LaZr2N3 [I4/mmm]
functional: r2SCAN meta-GGA
cell volume V (Z = 2): 170.0 Å³